Task: estimate the r2SCAN result for SrCa3Au2 (Pmc21, no. 26).
Answer: cell volume 361.2 Å³ and number of atoms in the cell 12